Simulation summary

In₅PAs₄ (I4/mmm) | hybrid DFT (HSE06) | DOS within ~0.2 eV of E_F 0.429 states/eV per atom
SrLaZn₂Si₂ (P3̄m1), (112̄0) face, 8.4 Å thick layer | r2SCAN+D4 | DOS within ~0.2 eV of E_F 0.466 states/eV per atom
A15 V₃Pt, (001) biaxial strain, ε_∥ = +2.4%, ε_⊥ = 0 | DFT (PBEsol) | DOS within ~0.2 eV of E_F 1.498 states/eV per atom | elastic strain energy 26.16 meV atom⁻¹ | mean biaxial stress (tension positive) 12.11 GPa
PtPdGe₂ (Pmn2₁) | DFT (PBEsol) | DOS within ~0.2 eV of E_F 0.257 states/eV per atom
Li4NiN2 (Immm) | PBEsol+SOC (remark: not the ground state) | DOS within ~0.2 eV of E_F 0.202 states/eV per atom | max. atomic spin moment m_s 0.980 μB | maximum absolute local orbital moment 0.013 μB
SnWS2Se2 (C2/m) | mBEEF | DOS within ~0.2 eV of E_F 0.376 states/eV per atom
Al₄AsS₃ (I4/mmm), +2.4% strain applied along the [001] axis | hybrid DFT (HSE06) | DOS within ~0.2 eV of E_F 0.290 states/eV per atom | elastic strain energy 3.626 meV atom⁻¹ | uniaxial stress σ (positive in tension) 2.421 GPa
ReFe₂Ni (P4/mmm), P = 2.5 GPa | WC (remark: doubtful: it relaxed to a cell whose proportions differ from the given one's by over 8%) | DOS within ~0.2 eV of E_F 1.005 states/eV per atom | average Fermi velocity 2.711 10⁵ m/s | spin polarisation in the vicinity of the Fermi level 11.44 % | max. atomic spin moment m_s 0.733 μB
niobium disulphide (NbS₂) (R3̄m), freestanding sheet, number of layers: 2 | DFT (LDA) | DOS within ~0.2 eV of E_F 0.636 states/eV per atom
HfTi₄C₅ (C2/m), (100) face, 8.9 Å thick layer | DFT (PBEsol) | DOS within ~0.2 eV of E_F 0.534 states/eV per atom
Mn₂NiIn₃ (P4/mmm) | DFT (r2SCAN) | DOS within ~0.2 eV of E_F 0.517 states/eV per atom | spin polarisation in the vicinity of the Fermi level -37.83 % | max. atomic spin moment m_s 3.548 μB
Fe₅WSi₄ (P4/mmm), (110) face, 5.8 Å thick layer | DFT (r2SCAN) | DOS within ~0.2 eV of E_F 0.635 states/eV per atom